compound  space group  method  result
In2O3  Pbcn  MACE-MPA-0+D3(BJ) (machine-learned potential)  unit-cell volume 251.6 Å³; number of formula units Z 4
ZrNbN2  P4/mmm  rMS-RPBEl  unit-cell volume (Z = 1) 45.56 Å³
Y3ScGeBiTe2  Pm  PET-MAD-S 1.6 (machine-learned potential)  unit-cell volume 226.0 Å³; number of atoms in the cell 8
Ti3GeO8  P-4m2  DFT (PBEsol)  unit-cell volume (Z = 1) 134.4 Å³; volume per atom 11.20 Å³
RbK4CuSb2  R-3m  PBEsol+D3  unit-cell volume (hexagonal axes) 827.6 Å³; number of formula units Z 3
TiSnS3Se  P3m1  PBE+D3(BJ)  unit-cell volume (Z = 1) 126.9 Å³
Mo2SiGe  Amm2  optB88-vdW  unit-cell volume 123.0 Å³; number of formula units Z 2; volume per atom 15.38 Å³
Na4HF3  Pm-3m  HSE06 hybrid DFT  unit-cell volume 102.0 Å³; number of formula units Z 1
Sc3Te2Se2  C2/m  MACE-MPA-0 (machine-learned potential)  unit-cell volume (14 atoms) 358.0 Å³
zinc blende GaAs  -  DFT (PBE)  unit-cell volume 189.5 Å³; number of atoms in the cell 8
Sc3NbO  Pm-3m  r2SCAN meta-GGA  unit-cell volume 86.69 Å³; number of formula units Z 1
Cs2KOI  P4/mmm  r2SCAN+D4  unit-cell volume 184.3 Å³; number of formula units Z 1
MoP  P-6m2  r2SCAN meta-GGA  unit-cell volume (2 atoms) 28.84 Å³
Tl3ClBr2  Immm  HSE06 hybrid DFT  unit-cell volume 447.0 Å³; number of atoms in the cell 12
MgSnN2  R3m  PET-OMAD-S (machine-learned potential)  unit-cell volume (hexagonal axes) 168.8 Å³; number of atoms in the cell 12
In2ScN3  P-3m1  PET-OMat-S (machine-learned potential)  unit-cell volume (Z = 1) 75.13 Å³; volume per atom 12.52 Å³